At the r²SCAN level, Heusler Co2VGa shows a phonon contribution to the entropy (T = 50 K) of 4.0 J/(mol K), a phonon contribution to the entropy (T = 100 K) of 24.4 J/(mol K), a phonon contribution to the entropy (T = 200 K) of 70.8 J/(mol K), a phonon contribution to the entropy (T = 298 K) of 105.6 J/(mol K), a phonon contribution to the entropy (T = 600 K) of 172.0 J/(mol K) and a phonon contribution to the entropy (T = 1000 K) of 222.0 J/(mol K).
According to PBEsol+DMFT, the (001) surface of NbNiAs (Pnma, orthorhombic) (7.2 Å thick film) has a γ_el of 5.706 mJ/(mol K²).